Simulation summary

Ac3MnO9Zn2 in #164 was studied in r²SCAN+U, where its nearest neighbours (Mn–O) equals 1.90 Å, its nearest neighbours (Zn–O) equals 1.99 Å and its nearest neighbours (Ac–O) equals 2.78 Å.

Within r²SCAN+U+rVV10 shifted to the HSE06 gap, C8H13BaCoNO10 in P-1 is found to have an onset of direct absorption at 1 per μm of 5.12 eV, a calculated onset above band gap of 0.22 eV, an onset of direct absorption at 10 per μm of 6.52 eV, a direct absorption at 589 nm of 0.00 per μm and an efficiency of an ideal solar cell 0.5 μm thick by direct absorption of 0.0 %.

Within r2SCAN, BiF6Rb2 in #14 is found to have a field gradient Vzz (Rb) of 4.22 ×10²¹ V/m², a field gradient's asymmetry (Rb) of 0.74, a quadrupole coupling size (Rb) of 13.6 MHz, a highest NQR line (Rb) of 7.42 MHz, a field gradient Vzz (Bi) of 4.28 ×10²¹ V/m² and a field gradient's asymmetry (Bi) of 0.64.

F6MgRa2 in #139 was studied in r2SCAN, where its formation energy equals -4.01 eV per atom.

Within HSE06, a Ti-on-Hf substitution in monoclinic HfO2 is found to have an emission width at 300 K (hole capture at charge -1) of 0.67 eV.

Within HSE06, RbScO2 in P63/mmc (-1% uniaxial strain along [1-100]) is found to have a lowest optical phonon at the zone centre (negative if imaginary) of 67.78 cm⁻¹.

Within r²SCAN+U+rVV10, CrCuO4 in #2 is found to have a density of 4.35 g/cm³.

Within r2SCAN, Ba2GaPd6Si in #12 is found to have a states at the Fermi level per eV per atom of its element (Ba 5d) of 0.23, a states at the Fermi level per eV per atom of its element (Pd 4d) of 0.19, a states at the Fermi level per eV per atom of its element (Ga 4s) of 0.030, a states at the Fermi level per eV per atom of its element (Ga 4p) of 0.45 and a states at the Fermi level per eV per atom of its element (Si 3p) of 0.72.

Li3VO4 in Pmn21 was studied in r²SCAN+rVV10, where its density equals 2.73 g/cm³, its energy above competing phases equals -147 meV/atom and its cohesive energy equals 5.22 eV/atom.

AgAl2 in #140 was studied in r2SCAN, where its bulk modulus equals 92 GPa.

Within HSE06, ordered BiSb0.5As0.5 in #166 is found to have a calculated band gap of 0.00 eV.

Al2As2GaP in #119 ([001] axis strained uniaxially by +2%) was studied in WC, where its calculated smallest direct gap equals 1.304 eV.

NdS3Yb in #63 (temp. 600 K) was studied in r2SCAN, where its cubic forces at classical thermal displacements percent of harmonic equals 26, its four phonon percent of heat carrying phonons scattering equals 20 and its tunnelling percent of conductivity equals 11.

Within r2SCAN, Ca2GeO4 in Fddd (at 600 K) is found to have a lattice thermal conductivity of 3.8 W/(m K), an isotopically pure lattice thermal conductivity of 3.8 W/(m K), a lattice thermal conductivity in 100 nm grains of 3.1 W/(m K), a lattice thermal diffusivity of 1.4 mm²/s, an isochoric heat capacity of 2.76 MJ/(m³ K) and a heat capacity weighted anharmonic linewidth percent of frequency of 4.6.

Within PBEsol on HSE06 bands, electron transport in LiNbO3-type O3SnZn in #161 is found to have a drift mobility at 300 K of 240 cm²/(V s), a weighted mobility at 300 K of 28 cm²/(V s), a diffusion coefficient at 300 K of 6.2 cm²/s, a momentum relaxation time at 300 K of 34 fs, an acoustic branches share of resistance to nearest 5 percent of 5 and a conductivity mass at 300 K of 0.25 m_e.

a-Ge36Si15Sb18Se31 (at.%) was studied in r²SCAN with HSE06's shift (remark: a learned potential made the glass; this method failed a lab check: Tauc gap, between like materials), where its calculated Tauc gap equals 0.805 eV.